Calculated properties

| Compound | Symmetry | Method | Result |
|---|---|---|---|
| PbZn3TeSe2S | Pm | r2SCAN meta-GGA | unit cell volume 208.4 Å³; number of formula units Z 1 |
| tetragonal ZrCoNiSi2 | No. 119 | GGA-PBEsol | volume of the conventional unit cell (10 atoms) 133.0 Å³; volume per atom 13.30 Å³ |
| rhombohedral GdYIr3Ga | No. 160 | PET-OMat-S (machine-learned potential) | unit cell volume (hexagonal axes, 18 atoms) 328.0 Å³ |
| trigonal Sr6Pt2Pd | No. 162 | GGA-PBEsol | volume of the conventional unit cell 326.2 Å³; number of formula units Z 1 |
| anatase-type zirconium oxide | No. 141 | GGA-PBEsol | volume of the unit cell (12 atoms) 170.7 Å³; volume per atom 14.22 Å³ |
| Li8AlAs | P63mc | GGA-PBE | volume of the unit cell (Z = 2) 337.4 Å³ |
| Zn8Ge8WTe7O48 | P312 | r2SCANh | volume of the conventional unit cell 768.2 Å³; number of atoms in the cell 72; volume per atom 10.67 Å³ |
| BaZnAl4Si2 | R-3m | r2SCAN meta-GGA | volume of the unit cell (hexagonal axes, Z = 3) 517.4 Å³; volume per atom 21.56 Å³ |
| sulvanite Cu3VS4 | P-43m | GGA-PBEsol | volume of the conventional unit cell (Z = 1) 150.8 Å³ |
| CuNiZn2 | P4/mmm | r2SCAN+rVV10 | cell volume 47.51 Å³; number of formula units Z 1; volume per atom 11.88 Å³ |
| orthorhombic In3AlAs4 | No. 25 | MACE-MPA-0 (machine-learned potential) | unit cell volume (8 atoms) 223.6 Å³ |
| monoclinic Na4SnO3 | No. 9 | GGA-PBEsol | unit cell volume 533.1 Å³; number of formula units Z 4; volume per atom 16.66 Å³ |
| cubic Pd7Zn | No. 225 | GFN1-xTB (tight binding) | unit cell volume (Z = 4) 500.5 Å³ |
| triclinic NbS2F2 | No. 2 | rev-vdW-DF2 | volume of the unit cell 167.0 Å³; number of atoms in the cell 10 |
| monoclinic K2SnSeS | No. 11 | r2SCAN+rVV10 | cell volume (10 atoms) 328.9 Å³ |
| hexagonal TaC2 | No. 191 | SCAN | cell volume V 27.33 Å³; number of formula units Z 1 |
| cubic lithium nitridoferrate(III) (Li3FeN2) | No. 206 | HSE06 hybrid DFT | volume of the unit cell 870.7 Å³; number of formula units Z 16; volume per atom 9.070 Å³ |
| BaCa2NP | P4/mmm | HSE06 hybrid DFT | unit cell volume (5 atoms) 122.7 Å³ |
| HgGa2Te4 | P-42c | r2SCAN meta-GGA | unit cell volume (14 atoms) 460.0 Å³ |
| hexagonal cadmium(II) telluride | - | PET-OMAD-S (machine-learned potential) | volume of the conventional unit cell (4 atoms) 137.1 Å³; volume per atom 34.27 Å³ |
| orthorhombic InPtZn | No. 74 | PET-OMat-S (machine-learned potential) | cell volume 214.1 Å³; number of atoms in the cell 12 |
| trigonal GaBN2 | No. 156 | r2SCAN+rVV10 | unit cell volume (Z = 1) 50.90 Å³ |
| Mn6CrO7 | C2/m | r2SCAN+U | volume of the unit cell 306.6 Å³; number of atoms in the cell 28; volume per atom 10.95 Å³ |
| tetragonal barium diazenide (BaN2) | No. 139 | r2SCAN meta-GGA | unit cell volume (Z = 2) 112.0 Å³; volume per atom 18.66 Å³ |